Simulation summary

InY2Te4 (space group C2/m) / r2SCAN+rVV10 / cell volume V (Z = 2) 471.7 Å³
Co2FeS4 (space group C2/m) / PET-OMat-S (machine-learned potential) / volume of the unit cell (Z = 2) 191.4 Å³ / volume per atom 13.67 Å³
Co3Cr (space group P-6m2) / OFR2 / unit-cell volume (4 atoms) 41.72 Å³
MgCd4S3Te2 (space group R3m) / r2SCAN / unit-cell volume (hexagonal axes, 30 atoms) 862.7 Å³